DFT results

ZnBeO2 (zinc beryllium oxide) (I-42d) by HSE06, on the structure from r²SCAN, of the electrons alone, at long wavelengths → optical birefringence from the HSE06 hybrid functional 0.019, index of refraction calculated with HSE06 1.847